compound, symmetry, functional, result
Ba3Ta2O7, I4/mmm, r²SCAN, "ε″ (interband, 3 eV) 0.16; ε″ (interband, 5 eV) 1.2"
Ca2Mg, I4/mmm, r²SCAN, "ε″ (interband, 3 eV) 4.1; ε″ (interband, 5 eV) 2.5"
GaAl3, "I4/mmm, No. 139", r²SCAN, "ε″ (interband, 3 eV) 6.1; ε″ (interband, 5 eV) 1.2"
YRuPtSi2, "I-4m2, No. 119", r²SCAN, "ε″ (interband, 3 eV) 9.8; ε″ (interband, 5 eV) 8.1"
CuAu5, "Cmmm, No. 65", r²SCAN, "ε″ (interband, 0.5 eV) 57; ε″ (interband, 0.75 eV) 15; ε″ (interband, 1 eV) 6.2; ε″ (interband, 1.25 eV) 3.0; ε″ (interband, 1.5 eV) 1.6; ε″ (interband, 2 eV) 4.6"
Sr3Ta4O12, "Im-3, No. 204", r²SCAN, "ε″ (interband, 3 eV) 0.14; ε″ (interband, 5 eV) 1.8"
Pd6AgZn, "P4/mmm, No. 123", r²SCAN, "ε″ (interband, 0.5 eV) 69; ε″ (interband, 0.75 eV) 39; ε″ (interband, 1 eV) 26; ε″ (interband, 1.25 eV) 22; ε″ (interband, 1.5 eV) 21; ε″ (interband, 2 eV) 17"
Pt7Ag5, Pmm2, r²SCAN, "ε″ (interband, 3 eV) 10; ε″ (interband, 5 eV) 4.8"
Sc3RuAl2, "P4/mmm, No. 123", r²SCAN, "ε″ (interband, 3 eV) 18; ε″ (interband, 5 eV) 7.9"
YPd6In5, "Cmmm, No. 65", r²SCAN, "ε″ (interband, 0.5 eV) 60; ε″ (interband, 0.75 eV) 41; ε″ (interband, 1 eV) 33; ε″ (interband, 1.25 eV) 16; ε″ (interband, 1.5 eV) 13; ε″ (interband, 2 eV) 14"
Mg6Pd5Sn, "Immm, No. 71", r²SCAN, "ε″ (interband, 3 eV) 7.2; ε″ (interband, 5 eV) 4.1"
SrCu6Sn2, "P4/mmm, No. 123", r²SCAN, "ε″ (interband, 3 eV) 7.4; ε″ (interband, 5 eV) 6.0"
BaRhSn2Ge, I4mm, r²SCAN, "ε″ (interband, 0.5 eV) 44; ε″ (interband, 0.75 eV) 50; ε″ (interband, 1 eV) 39; ε″ (interband, 1.25 eV) 36; ε″ (interband, 1.5 eV) 21; ε″ (interband, 2 eV) 15"
SrAgAu2Ga, "I-4m2, No. 119", r²SCAN, "ε″ (interband, 3 eV) 4.9; ε″ (interband, 5 eV) 4.9"
Nb4InB2P, "P-6m2, No. 187", r²SCAN, "ε″ (interband, 0.5 eV) 52; ε″ (interband, 0.75 eV) 41; ε″ (interband, 1 eV) 32; ε″ (interband, 1.25 eV) 26; ε″ (interband, 1.5 eV) 24; ε″ (interband, 2 eV) 19"
Y2Pd4AlSn3, "P-4m2, No. 115", r²SCAN, "ε″ (interband, 0.5 eV) 63; ε″ (interband, 0.75 eV) 38; ε″ (interband, 1 eV) 25; ε″ (interband, 1.25 eV) 17; ε″ (interband, 1.5 eV) 12; ε″ (interband, 2 eV) 9.5"
Mg5Sn6, "C2/m, No. 12", r²SCAN, "ε″ (interband, 0.5 eV) 55; ε″ (interband, 0.75 eV) 32; ε″ (interband, 1 eV) 17; ε″ (interband, 1.25 eV) 11; ε″ (interband, 1.5 eV) 16; ε″ (interband, 2 eV) 25"
D03 Fe3Co, -, r²SCAN, "ε″ (interband, 0.5 eV) 27; ε″ (interband, 0.75 eV) 23; ε″ (interband, 1 eV) 22; ε″ (interband, 1.25 eV) 23; ε″ (interband, 1.5 eV) 24; ε″ (interband, 2 eV) 21"
B2 TaRu, Pm-3m, r²SCAN, "ε″ (interband, 0.5 eV) 60; ε″ (interband, 0.75 eV) 32; ε″ (interband, 1 eV) 17; ε″ (interband, 1.25 eV) 17; ε″ (interband, 1.5 eV) 13; ε″ (interband, 2 eV) 13"
Cu4Au5Ga2, "C2/m, No. 12", r²SCAN, "ε″ (interband, 0.5 eV) 131; ε″ (interband, 0.75 eV) 88; ε″ (interband, 1 eV) 45; ε″ (interband, 1.25 eV) 24; ε″ (interband, 1.5 eV) 16; ε″ (interband, 2 eV) 10"
RuRhIn2, Fm-3m, r²SCAN, "ε″ (interband, 3 eV) 13; ε″ (interband, 5 eV) 5.1"
Y2Ni3Al9, Cmcm, r²SCAN, "ε″ (interband, 3 eV) 23; ε″ (interband, 5 eV) 8.9"
Au8In2Sn, "Immm, No. 71", r²SCAN, "ε″ (interband, 3 eV) 8.3; ε″ (interband, 5 eV) 4.6"
ZrRu2, "Fd-3m, No. 227", r²SCAN, "ε″ (interband, 0.5 eV) 121; ε″ (interband, 0.75 eV) 94; ε″ (interband, 1 eV) 81; ε″ (interband, 1.25 eV) 74; ε″ (interband, 1.5 eV) 58; ε″ (interband, 2 eV) 50"